Compound, Space group, Theory, Result
AuAlS₂, R-3m, DFT (LDA), cell volume V (hexagonal axes) 223.6 Å³; number of formula units Z 3
SnNBr, P4/nmm, DFT (r2SCAN), cell volume V (6 atoms) 126.6 Å³
KRb₃Sr₄BiAs₃, I4mm, Hartree-Fock+SOC, cell volume V 1110 Å³; number of atoms in the cell 24
CaLa₄N₄, I4/m, DFT (PBEsol), cell volume V 354.2 Å³; number of formula units Z 2; volume per atom 19.68 Å³
KBe₄As₃, P4/mmm, AM05, cell volume V 137.8 Å³; number of formula units Z 1
Si, -, DFT (LDA), cell volume V 158.0 Å³; number of atoms in the cell 8
Ba₇LaRh₃, R3m, r²SCAN+rVV10, cell volume V (hexagonal axes) 1452 Å³; number of formula units Z 3
ordered HgGe₀.₅Si₀.₅As₂, P1, DFT (r2SCAN), cell volume V 403.2 Å³; number of atoms in the cell 16
rocksalt YSb, Fm-3m, DFT (PBEsol), cell volume V (8 atoms) 229.0 Å³
Mg4TeSe3, Cm, DFT (PBEsol), cell volume V 445.2 Å³; number of formula units Z 2; volume per atom 27.82 Å³
Sn2GeSi9, P3m1, HISS, cell volume V (Z = 1) 266.3 Å³
Hf₁₅Ti₄C₁₆As₄, P6₃mc, r²SCAN+rVV10, cell volume V 1047 Å³; number of formula units Z 2